Simulation summary

1. L10 MnIr in P4/mmm, #123: r2SCAN average linear thermal expansion coefficient at 300 K 9.1 10⁻⁶/K, mean coefficient of linear thermal expansion from 300 to 1000 K 9.8 10⁻⁶/K, α_L (full QHA, 300 K) 9.6 10⁻⁶/K, electronic part of the thermal expansion 0.2 10⁻⁶/K, mode-averaged Grüneisen parameter ⟨γ⟩ at T = 300 K 2.05, isochoric temperature derivative of pressure at 300 K 5.9 MPa/K
2. La₂OBr₃ in C2/m, #12: r2SCAN+rVV10 interstitial electron count per f.u. 0.10